- manganese(IV) sulfate (space group C2/m, no. 12): r²SCAN+U+rVV10 MFA critical temperature Tc 9.1 K, paramagnetic Curie–Weiss temperature -9.4 K, magnon bandwidth 1.6 meV, maximum magnon velocity 1.1 km/s, spin-wave velocity along the slowest direction 0.11 km/s
- Fe₂Rb₄O₅ (space group C2/c, no. 15): r2SCAN meta-GGA MFA critical temperature Tc 865 K, paramagnetic Curie–Weiss temperature -891 K, magnon bandwidth 93 meV
- VAlY₃S₇ (space group P6₃, no. 173): r2SCAN meta-GGA MFA critical temperature Tc 416 K, magnon bandwidth 84 meV, maximum magnon velocity 40 km/s
- GdCaNa₂F₈ (space group I4̄m2, no. 119): r2SCAN meta-GGA MFA critical temperature Tc 103 K, paramagnetic Curie–Weiss temperature 103 K, magnon bandwidth 14 meV
- TiCaF₅ (space group P2₁/c, no. 14): r²SCAN+U MFA critical temperature Tc 7.6 K, paramagnetic Curie–Weiss temperature 7.6 K, magnon bandwidth 7.8 meV
- MnTiP₂O₈ (space group P2₁/m, no. 11): r²SCAN+U MFA critical temperature Tc 8.2 K, paramagnetic Curie–Weiss temperature -7.9 K, magnon bandwidth 0.88 meV, maximum magnon velocity 0.79 km/s
- CuSrBaO₃ (space group C2/m, no. 12): r2SCAN meta-GGA MFA critical temperature Tc 448 K, paramagnetic Curie–Weiss temperature -325 K, magnon bandwidth 495 meV, maximum magnon velocity 290 km/s
- Ti2Co2Pd (space group P4/mbm): r2SCAN meta-GGA MFA critical temperature Tc 573 K, paramagnetic Curie–Weiss temperature 485 K